Within r2SCAN shifted to the HSE06 gap, HO$_{8}$Rb$_{3}$Se$_{2}$ in C2/c, #15 is found to have an index of refraction at 589 nm approximately perpendicular to the bc-plane of 1.59, a principal refractive index at 589 nm (axis inclined 3° to c) of 1.63 and a refractive index for 589 nm light polarised parallel to the b-axis of 1.64.

Within r2SCAN+rVV10, non-crystalline As$_{0.3}$Te$_{0.59}$Se$_{0.11}$ (remark: a learned potential made the glass; this method failed its lab check; its conductivities tend to be low) is found to have a thermal conductivity (Allen-Feldman, 600 K) of 0.131 W m-1 K-1.